Simulation summary

Q: What does PBEsol with the coupling to phonons give for MgHfSb in I4/mmm?
A: The γ is 3.28 mJ/(mol K²).

When unstrained ZnTe (cubic, F-43m) is measured, a = 6.103 Å. When unstrained ZnTe (zincblende, F-43m) is measured, the density is 5.65 g/cm³ (300 K).
Q: What does GGA-PBEsol give for ZnTe (uniaxially strained by +3% along [111])?
A: The cell length a is 6.104 Å, the mass per unit volume is 5.642 g/cm³, the avg. NN distance r<sub>NN</sub> is 2.636 Å, the shortest bond length from Te to its first coordination sphere is 2.636 Å and the longest center-to-vertex distance in the Te coordination polyhedron is 2.666 Å.

Q: What does GGA-PBEsol give for AlBP<sub>2</sub> in R3m?
A: The Debye temperature from elastic wave velocities is 689.6 K.

Q: What does HSE give for Ca5P3H in P63/mcm?
A: The cell volume per atom is 21 Å³ per atom.